## ordered SrSnV2W0.5Mo0.5O11 in P1
r2SCAN meta-GGA results
volume: 14.6 Å³ per atom

## Ag3AuPd4Sc4 in Imm2
PET-MAD-S 1.6 (machine-learned potential) results
volume: 17.6 Å³ per atom